alpha-NaAsF6 was studied in r2SCAN, where its unit-cell volume (hexagonal axes, 24 atoms) equals 329.0 Å³.

Tc3Ge (P6_3/mmc) was studied in r2SCAN, where its unit-cell volume equals 113.8 Å³ and its number of atoms in the cell equals 8.

In3AlN2SbP (Cm) was studied in optPBE-vdW, where its unit-cell volume equals 346.0 Å³ and its number of atoms in the cell equals 16.

Within vdW-DF-C09, GeAsSbSe4 (R3m) is found to have a unit-cell volume (hexagonal axes, 21 atoms) of 495.2 Å³.

ordered Sc0.25Al0.75N (P3m1) was studied in r2SCAN, where its unit-cell volume equals 90.93 Å³ and its number of atoms in the cell equals 8.

Sc2CF2 (R-3m) was studied in r2SCAN+rVV10, where its unit-cell volume (hexagonal axes) equals 194.6 Å³ and its number of atoms in the cell equals 15.

PdTe2 (P-3m1) was studied in WC, where its unit-cell volume equals 72.44 Å³ and its number of atoms in the cell equals 3.

Pd5Zn4Al (P4/mmm) was studied in PBEsol, where its unit-cell volume equals 137.7 Å³ and its number of formula units Z equals 1.

BaSiO3 (Pbcm) was studied in r2SCAN+rVV10, where its unit-cell volume equals 284.0 Å³ and its number of formula units Z equals 4.

BaRhIrP2 (P3_121) was studied in r2SCAN, where its unit-cell volume equals 295.1 Å³, its number of formula units Z equals 3 and its volume per atom equals 19.67 Å³.

Within PBEsol, wurtzite BeSe (P63mc) is found to have a unit-cell volume of 67.73 Å³, a number of atoms in the cell of 4 and a volume per atom of 16.93 Å³.

Within vdW-DF-C09, Rb2Li2ZnCdSe4 (C222) is found to have a unit-cell volume of 495.3 Å³ and a number of formula units Z of 2.

Within r2SCAN+rVV10, C6H12Cl2CuN4O4 (P2_1/c) is found to have a unit-cell volume (Z = 2) of 566.1 Å³.

Tl2TeCl6 (Fm-3m) was studied in LDA, where its unit-cell volume equals 915.0 Å³, its number of formula units Z equals 4 and its volume per atom equals 25.42 Å³.

SrSn2Se3 (Immm) was studied in OFR2, where its unit-cell volume equals 333.6 Å³ and its number of formula units Z equals 2.

Hf7Rh6 (R-3m) was studied in PBEsol, where its unit-cell volume (hexagonal axes) equals 672.8 Å³ and its number of atoms in the cell equals 39.